{"formula": "BeHg₂Te₃", "sg": "Cmc2₁", "xc": "r2SCAN+rVV10", "energy above the hull (EAH) [meV atom⁻¹]": 13, "cohesive energy of the solid [eV per atom]": 2.40, "D_calc [g/cm3]": 7.36, "formation enthalpy with spin-orbit coupling [eV per atom]": -0.256}
{"formula": "Ga2SeO6", "sg": "P42/mnm", "xc": "r²SCAN", "energy above the hull (EAH) [meV atom⁻¹]": 60, "cohesive energy of the solid [eV per atom]": 4.17, "D_calc [g/cm3]": 6.03}
{"formula": "YLa₂Ca₂", "sg": "P3̄m1", "xc": "r²SCAN", "energy above the hull (EAH) [meV atom⁻¹]": 17, "cohesive energy of the solid [eV per atom]": 3.21, "D_calc [g/cm3]": 3.77}
{"formula": "Ta₄GaTe₆Se₂", "sg": "Imm2", "xc": "r2SCAN+rVV10", "energy above the hull (EAH) [meV atom⁻¹]": 0.0, "cohesive energy of the solid [eV per atom]": 4.94, "D_calc [g/cm3]": 8.53, "formation enthalpy with spin-orbit coupling [eV per atom]": -0.559}
{"formula": "Na₂SH₂Se", "sg": "Pmc2₁", "xc": "r²SCAN", "energy above the hull (EAH) [meV atom⁻¹]": 7, "cohesive energy of the solid [eV per atom]": 2.80, "D_calc [g/cm3]": 1.87}
{"formula": "Cr₂FePbF₈", "sg": "P1̄", "xc": "r2SCAN+U", "energy above the hull (EAH) [meV atom⁻¹]": 93, "D_calc [g/cm3]": 5.13, "formation enthalpy with spin-orbit coupling [eV per atom]": -2.561}
{"formula": "GaLiRbI₃", "sg": "P2₁/m", "xc": "r2SCAN+rVV10", "energy above the hull (EAH) [meV atom⁻¹]": 92, "cohesive energy of the solid [eV per atom]": 2.73, "D_calc [g/cm3]": 3.84, "formation enthalpy with spin-orbit coupling [eV per atom]": -1.080}
{"formula": "V₂SiO₄", "sg": "Fd3̄m", "xc": "r2SCAN+U", "energy above the hull (EAH) [meV atom⁻¹]": 0.0, "D_calc [g/cm3]": 4.61}
{"formula": "CaAg(SeO3)2", "sg": "C2/c", "xc": "r²SCAN", "energy above the hull (EAH) [meV atom⁻¹]": 64, "cohesive energy of the solid [eV per atom]": 3.98, "D_calc [g/cm3]": 4.39}
{"formula": "BaB4O7", "sg": "Pmn21", "xc": "r²SCAN", "energy above the hull (EAH) [meV atom⁻¹]": 0.0, "cohesive energy of the solid [eV per atom]": 6.70, "D_calc [g/cm3]": 4.56, "experiment": "BaB4O7 (monoclinic, P21/c): density 3.57 g/cm³ (single crystal)"}
{"formula": "CH₃N₂ORb", "sg": "Pbca", "xc": "r2SCAN+rVV10", "energy above the hull (EAH) [meV atom⁻¹]": 17, "cohesive energy of the solid [eV per atom]": 4.24, "D_calc [g/cm3]": 2.68}
{"formula": "CrMgCsF₆", "sg": "P312", "xc": "r2SCAN+U", "energy above the hull (EAH) [meV atom⁻¹]": 17, "D_calc [g/cm3]": 3.44}
{"formula": "V₂IrS₆", "sg": "P1̄", "xc": "r2SCAN+rVV10", "energy above the hull (EAH) [meV atom⁻¹]": 61, "cohesive energy of the solid [eV per atom]": 4.82, "D_calc [g/cm3]": 4.89, "formation enthalpy with spin-orbit coupling [eV per atom]": -0.831}
{"formula": "Mg₁₄CuCaO₁₆", "sg": "Pmmm", "xc": "r²SCAN", "energy above the hull (EAH) [meV atom⁻¹]": 48, "cohesive energy of the solid [eV per atom]": 5.16, "D_calc [g/cm3]": 3.77}
{"formula": "C₅H₈ClN₃", "sg": "C2/m", "xc": "r2SCAN+rVV10", "energy above the hull (EAH) [meV atom⁻¹]": 117, "cohesive energy of the solid [eV per atom]": 4.54, "D_calc [g/cm3]": 1.51}
{"formula": "C₁₂H₁₇AlK₄O₁₈", "sg": "P1̄", "xc": "r2SCAN+rVV10", "energy above the hull (EAH) [meV atom⁻¹]": 90, "cohesive energy of the solid [eV per atom]": 4.82, "D_calc [g/cm3]": 2.02}
{"formula": "KMgRhCl6", "sg": "P312", "xc": "r2SCAN+rVV10", "energy above the hull (EAH) [meV atom⁻¹]": 25, "cohesive energy of the solid [eV per atom]": 3.49, "D_calc [g/cm3]": 2.71}
{"formula": "CrZnSF₅", "sg": "P1", "xc": "r2SCAN+U", "energy above the hull (EAH) [meV atom⁻¹]": 175, "D_calc [g/cm3]": 3.15}
{"formula": "C₉H₇NO₄", "sg": "P2₁", "xc": "r2SCAN+rVV10", "energy above the hull (EAH) [meV atom⁻¹]": 378, "cohesive energy of the solid [eV per atom]": 5.09, "D_calc [g/cm3]": 1.64}
{"formula": "Rb3In3SnO8", "sg": "R-3m", "xc": "r²SCAN", "energy above the hull (EAH) [meV atom⁻¹]": 1, "cohesive energy of the solid [eV per atom]": 4.16, "D_calc [g/cm3]": 5.77, "formation enthalpy with spin-orbit coupling [eV per atom]": -1.798}
{"formula": "BiLa₃Pb₄O₁₄", "sg": "C2", "xc": "r²SCAN", "energy above the hull (EAH) [meV atom⁻¹]": 0.0, "cohesive energy of the solid [eV per atom]": 4.99, "D_calc [g/cm3]": 8.36, "formation enthalpy with spin-orbit coupling [eV per atom]": -1.961}
{"formula": "Sc₃CeRb₄Te₈", "sg": "R3̄m", "xc": "r2SCAN+rVV10", "energy above the hull (EAH) [meV atom⁻¹]": 18, "cohesive energy of the solid [eV per atom]": 4.03, "D_calc [g/cm3]": 4.83}
{"formula": "FeBaTeO₆", "sg": "P312", "xc": "r2SCAN+U", "energy above the hull (EAH) [meV atom⁻¹]": 13, "D_calc [g/cm3]": 5.14, "formation enthalpy with spin-orbit coupling [eV per atom]": -1.817}
{"formula": "SrNb2O4", "sg": "Pbcm", "xc": "r²SCAN", "energy above the hull (EAH) [meV atom⁻¹]": 0.0, "cohesive energy of the solid [eV per atom]": 6.61, "D_calc [g/cm3]": 5.97}
{"formula": "TiCr₃GaSe₈", "sg": "R3m", "xc": "r²SCAN", "energy above the hull (EAH) [meV atom⁻¹]": 0.0, "cohesive energy of the solid [eV per atom]": 3.88, "D_calc [g/cm3]": 5.29}
{"formula": "C₈H₁₆BrCoN₄O₅", "sg": "P2₁/m", "xc": "r2SCAN+rVV10", "energy above the hull (EAH) [meV atom⁻¹]": 322, "cohesive energy of the solid [eV per atom]": 4.27, "D_calc [g/cm3]": 1.89}
{"formula": "ZrMgSe₃", "sg": "P2₁/m", "xc": "r2SCAN+rVV10", "energy above the hull (EAH) [meV atom⁻¹]": 50, "cohesive energy of the solid [eV per atom]": 4.66, "D_calc [g/cm3]": 4.87}
{"formula": "C6H15Cu6NS5", "sg": "P-1", "xc": "r2SCAN+rVV10", "energy above the hull (EAH) [meV atom⁻¹]": 142, "cohesive energy of the solid [eV per atom]": 3.94, "D_calc [g/cm3]": 2.84}
{"formula": "NiMgLa₂O₆", "sg": "C2/m", "xc": "r2SCAN+U", "energy above the hull (EAH) [meV atom⁻¹]": 0.0, "D_calc [g/cm3]": 6.65}
{"formula": "Cr₅FrS₈", "sg": "C2/m", "xc": "r²SCAN", "energy above the hull (EAH) [meV atom⁻¹]": 0.0, "D_calc [g/cm3]": 4.50, "formation enthalpy with spin-orbit coupling [eV per atom]": -1.137}
{"formula": "Ca3Cu2O4Cl2", "sg": "I4/mmm", "xc": "r2SCAN+U", "energy above the hull (EAH) [meV atom⁻¹]": 0.0, "D_calc [g/cm3]": 3.99}
{"formula": "MoAcO₄Br", "sg": "C2/m", "xc": "r²SCAN", "energy above the hull (EAH) [meV atom⁻¹]": 34, "cohesive energy of the solid [eV per atom]": 5.83, "D_calc [g/cm3]": 5.16, "formation enthalpy with spin-orbit coupling [eV per atom]": -2.700}